1. HfTi5N4 (1 0 0) surface in C2/m: r²SCAN Cl adsorption energy (r2SCAN) -2.642 eV
2. Ti2RhAl3 in P3m1: r²SCAN lowest q = 0 optical phonon frequency ν_opt (minus sign if imaginary) 53.63 1/cm